First-principles data

TaFeGa5 (P4/mmm) was studied in PBEsol, where its cell volume (Z = 1) equals 106.6 Å³ and its volume per atom equals 15.23 Å³. Within PBE, InGa2P3 (P3m1) is found to have a unit-cell volume (6 atoms) of 136.0 Å³. Within PBE, Ag2NiSn (Fm-3m) is found to have a volume of the conventional unit cell of 276.9 Å³ and a number of formula units Z of 4. Within r2SCAN, Ta4Pt4Al3In (P-43m) is found to have a unit cell volume of 225.0 Å³ and a number of formula units Z of 1. CaPTe3 (P21/c) was studied in r²SCAN+rVV10, where its cell volume V (Z = 4) equals 614.0 Å³. Within LC-ωPBE, NaIrS2 (R-3m) is found to have a unit cell volume (hexagonal axes, Z = 3) of 207.5 Å³. Within PBEsol, V3C (Pnma) is found to have a cell volume V (Z = 4) of 170.7 Å³. Within r2SCAN, SrCa2UN4 (Fmm2) is found to have a volume of the unit cell of 502.7 Å³ and a number of formula units Z of 4. SrCaMn2O6 (Pmn21) was studied in HSE06, where its volume of the unit cell equals 210.4 Å³ and its number of formula units Z equals 2. Within r²SCAN-L, Cd2SSe (P-4m2) is found to have a volume of the conventional unit cell (8 atoms) of 219.1 Å³. Within PBEsol, Li2MgCl4 (Pmn21) is found to have a unit cell volume (Z = 2) of 332.9 Å³ and a volume per atom of 23.78 Å³. Within r²SCAN+U+rVV10, MnIn2I8 (C2/c) is found to have a volume of the unit cell of 1795 Å³ and a number of atoms in the cell of 44.